Computed values

Li2SiO3 (Cmc21) by the RPA on formation and cohesion (on r2SCAN's orbitals) → RPA cohesive energy 5.24 eV atom⁻¹, RPA energy of formation ΔE_f -2.79 eV atom⁻¹; vs observed: formation enthalpy -390 kcal/mol (298 K)